We ran MS-B86bl on V<sub>2</sub>WHfSi<sub>4</sub> (No. 25) and found that its formation enthalpy is -0.22 eV atom⁻¹.